Task: estimate the GGA-PBEsol result for Sc3FeSe6 [R-3].
Answer: conventional cell volume (hexagonal axes) 1341 Å³ and number of atoms in the cell 60

Q: What does GFN1-xTB (tight binding) give for In2Al2P3As [Amm2]?
A: The conventional cell volume is 379.2 Å³ and the number of formula units Z is 2.